First-principles data

The (F_i–C_O) defect complex in monoclinic zirconia [No. 14] was studied in r2SCAN meta-GGA (remark: C_O–F_i(-1) can rearrange into a lower defect; the host may rearrange around C_O–F_i(-1); C_O–F_i can rearrange into a lower defect), where its (-/3-) defect level above the top of the valence band equals 2.90 eV.
The (H_i–Se_P) defect complex in indium phosphide was studied in r2SCAN meta-GGA, where its (2+/0) defect level above the top of the valence band equals 0.55 eV.
Within HSE06 hybrid DFT, the (V_O–V_O) defect complex in zirconium silicate [No. 141] is found to have a (4+/+) defect level above the top of the valence band of 3.39 eV, a (4+/+) defect level below the bottom of the conduction band of 3.06 eV, a (+/0) defect level above the top of the valence band of 3.94 eV, a donor ionization energy (+/0) of 2.51 eV, a (0/2-) defect level above the top of the valence band of 5.85 eV and a (0/2-) defect level below the bottom of the conduction band of 0.61 eV.
Within HSE06 hybrid DFT, Fe on Mo's site in 2H-MoS2 [P63/mmc] is found to have an acceptor ionization energy (0/-) of 0.64 eV and a (0/-) defect level below the bottom of the conduction band of 0.81 eV.
O_i in amorphous HfSiNO (atomic ratio Hf:Si:N:O = 18.2:18.2:18.2:45.5) (site average) was studied in HSE06 hybrid DFT (remark: this method failed its lab check in oxides; a learned potential made the glass), where its (+/0) defect level above the top of the valence band equals 0.83 eV, its donor ionization energy (+/0) equals 3.56 eV, its acceptor ionization energy (0/-) equals 2.00 eV, its (0/-) defect level below the bottom of the conduction band equals 2.39 eV, its (-/2-) defect level above the top of the valence band equals 1.27 eV and its (-/2-) defect level below the bottom of the conduction band equals 3.11 eV.